{"formula": "hexagonal HoMgIn", "sg": "P-62m", "case": "holes", "xc": "r2SCAN with spin–orbit coupling", "remark": "The undoped crystal's own electrons and holes change the coefficient by 10 μV/K or more up to 10²⁰ per cm³ at 300 K, up to 10²¹ at 600 K and up to 10²¹ at 900 K, and the second set's often at heavier doping and lower temperature too. Those values, of which some even have their sign reversed, hang on the overlap, and on giving electrons and holes the same relaxation time. r2SCAN can close a real gap. In the DFT code and without spin-orbit coupling, HSE06 gives these bands no gap", "peak τ-scaled power factor σS²/τ at 300 K [×10¹⁰ W/(m K² s)]": 2.1, "peak τ-scaled power factor σS²/τ at 600 K [×10¹⁰ W/(m K² s)]": 4.6, "peak τ-scaled power factor σS²/τ at 900 K [×10¹⁰ W/(m K² s)]": 5.6}
{"formula": "monoclinic PdP2 (palladium diphosphide)", "sg": "C2/c", "case": "electrons", "xc": "r2SCAN with spin–orbit coupling", "remark": "The undoped crystal's own electrons and holes change the coefficient by 10 μV/K or more up to 10¹⁸ per cm³ at 600 K and up to 10¹⁹ at 900 K, and the second set's often at heavier doping and lower temperature too. Those values hang on the gap, and on giving electrons and holes the same relaxation time. r2SCAN usually makes a gap too narrow. HSE06 gives these bands a gap of 0.99 eV", "peak relaxation-time-normalized power factor at 300 K with S at least 100 μV K⁻¹ in absolute value [×10¹⁰ W/(m K² s)]": 16}
{"formula": "tetragonal ZnAlBS4", "sg": "I-4", "case": "electrons", "xc": "r2SCAN with spin–orbit coupling", "peak τ-scaled power factor σS²/τ at 300 K [×10¹⁰ W/(m K² s)]": 9.8, "peak τ-scaled power factor σS²/τ at 600 K [×10¹⁰ W/(m K² s)]": 27, "peak τ-scaled power factor σS²/τ at 900 K [×10¹⁰ W/(m K² s)]": 49}
{"formula": "monoclinic La2GaAlO6", "sg": "C2/m", "case": "electrons", "xc": "r2SCAN with spin–orbit coupling", "peak τ-scaled power factor σS²/τ at 300 K [×10¹⁰ W/(m K² s)]": 3.4, "peak τ-scaled power factor σS²/τ at 600 K [×10¹⁰ W/(m K² s)]": 8.8, "peak τ-scaled power factor σS²/τ at 900 K [×10¹⁰ W/(m K² s)]": 14}
{"formula": "trigonal HfSeS", "sg": "P3m1", "case": "holes", "xc": "r2SCAN with spin–orbit coupling", "remark": "The undoped crystal's own electrons and holes change the coefficient by 10 μV/K or more up to 10¹⁸ per cm³ at 900 K, and the second set's often at heavier doping and lower temperature too. Those values hang on the gap, and on giving electrons and holes the same relaxation time. r2SCAN usually makes a gap too narrow. HSE06 gives these bands a gap of 1.28 eV", "peak τ-scaled power factor σS²/τ at 300 K [×10¹⁰ W/(m K² s)]": 7.2, "peak τ-scaled power factor σS²/τ at 600 K [×10¹⁰ W/(m K² s)]": 22, "peak τ-scaled power factor σS²/τ at 900 K [×10¹⁰ W/(m K² s)]": 43}
{"formula": "orthorhombic BiO(NO3) (bismuthyl nitrate)", "sg": "Aem2", "case": "holes", "xc": "r2SCAN with spin–orbit coupling", "remark": "The holes are so heavy that they may hop rather than move in bands, which the calculation assumes", "peak τ-scaled power factor σS²/τ at 300 K [×10¹⁰ W/(m K² s)]": 21, "peak τ-scaled power factor σS²/τ at 600 K [×10¹⁰ W/(m K² s)]": 25, "peak τ-scaled power factor σS²/τ at 900 K [×10¹⁰ W/(m K² s)]": 25}
{"formula": "tetragonal BaZnTiSe4", "sg": "P4/nbm", "case": "electrons", "xc": "r2SCAN with spin–orbit coupling", "peak τ-scaled power factor σS²/τ at 300 K [×10¹⁰ W/(m K² s)]": 13, "peak τ-scaled power factor σS²/τ at 600 K [×10¹⁰ W/(m K² s)]": 28, "peak τ-scaled power factor σS²/τ at 900 K [×10¹⁰ W/(m K² s)]": 36}
{"formula": "tetragonal ZnBeGe2N4", "sg": "I-4", "case": "holes", "xc": "HSE06 with spin–orbit coupling", "peak τ-scaled power factor σS²/τ at 300 K [×10¹⁰ W/(m K² s)]": 19, "peak τ-scaled power factor σS²/τ at 600 K [×10¹⁰ W/(m K² s)]": 61, "peak τ-scaled power factor σS²/τ at 900 K [×10¹⁰ W/(m K² s)]": 100}